Simulation summary

Compound	Space group	Method	Remark	Result
TaV3Ni4	Pmm2, No. 25	PBEsol	-	unit cell volume 98.24 Å³; number of formula units Z 1; volume per atom 12.28 Å³
Sc2CS	I-42d, No. 122	PBEsol	-	unit cell volume 269.0 Å³; number of formula units Z 4
CdZnSSe	P3m1, No. 156	MACE-MPA-0+D3(BJ) (machine-learned potential)	-	conventional cell volume 96.32 Å³; number of formula units Z 1
TiMo3S8	P-6m2	rev-vdW-DF2	-	cell volume 219.8 Å³; number of atoms in the cell 12
NiVO4	C2/m, No. 12	PBEsol	doubtful	cell volume V 256.8 Å³; number of atoms in the cell 24
Sc8O11	P-1, No. 2	r²SCAN	-	unit cell volume 953.0 Å³; number of atoms in the cell 76
CsUVO6	P2_1/c, No. 14	r2SCAN+rVV10	-	unit-cell volume 615.6 Å³; number of formula units Z 4
Ta3Cu2	I4/mmm, No. 139	optB86b-vdW	-	unit-cell volume (Z = 2) 155.7 Å³
Mn2IrRu2PtAl2	P-4m2, No. 115	r²SCAN	-	unit-cell volume 108.8 Å³; number of formula units Z 1
VCr2	C2/m, No. 12	r²SCAN	-	volume of the unit cell (12 atoms) 142.3 Å³
Cs2RbTaS2Se2	Fmm2, No. 42	r²SCAN	-	unit cell volume (32 atoms) 1221 Å³; volume per atom 38.15 Å³
CsPd2Pb2	I4/mmm, No. 139	r²SCAN	-	cell volume V 313.3 Å³; number of atoms in the cell 10
La5AlTe4	I4/m, No. 87	r2SCAN+rVV10	-	unit cell volume (Z = 2) 675.8 Å³
demicheleite-(Cl) (BiSCl)	Pnma	HSEsol	-	cell volume (12 atoms) 310.1 Å³
Pd2Cu3Ag	P4/mmm, No. 123	r²SCAN	-	conventional cell volume 81.48 Å³; number of formula units Z 1
CdMn3S4	Cmmm, No. 65	r²SCAN	-	unit cell volume (Z = 2) 290.2 Å³
Hf2ZrFe4Si4	Immm	r²SCAN	-	unit cell volume 320.1 Å³; number of atoms in the cell 22; volume per atom 14.55 Å³
La3Ga3Al	C2/m, No. 12	r2SCAN+rVV10	-	cell volume V (28 atoms) 718.8 Å³
Cu2ZnSnSe4	I-42m	r2SCAN+rVV10	-	unit-cell volume 364.3 Å³; number of formula units Z 2
Ti3Zn2Al	P4/mmm, No. 123	PBEsol	-	volume of the conventional unit cell 90.67 Å³; number of atoms in the cell 6
Dy2FeCo2	Immm, No. 71	r²SCAN	-	unit-cell volume (Z = 2) 177.4 Å³
Sn3C	R-3m, No. 166	PET-OMat-S (machine-learned potential)	-	conventional cell volume (hexagonal axes, 12 atoms) 261.0 Å³
beta-NbPt3	-	PBE	-	volume of the conventional unit cell (16 atoms) 254.9 Å³; volume per atom 15.93 Å³
Fe3Rh2TeSe12	P2/m, No. 10	r²SCAN	-	unit cell volume (18 atoms) 345.6 Å³